First-principles data

Crystal, Symmetry, Functional, Superconducting T_c within the isotropic approximation to Eliashberg theory [K]
Sc8C2N3, "C2/m, #12", isotropic Eliashberg theory in r²SCAN, 0.0
NbMoGaC, "P-3m1, #164", isotropic Eliashberg theory in r²SCAN, 7.0